DFT results

Formula; Symmetry; Functional; Computed onset above band gap [eV]; Onset of direct absorption at 10 per μm [eV]; Direct absorption at 589 nm [per μm]; Efficiency of an ideal solar cell 0.5 μm thick by direct absorption [%]
Ag2In2SiS6; Cc, monoclinic; r2SCAN shifted to the HSE06 gap; 0.27; 3.57; 0.00; 13.0
InSb2S4Cl; C2/m, monoclinic; r2SCAN+rVV10 shifted to the HSE06 gap; 0.08; 2.73; 0.00; 16.1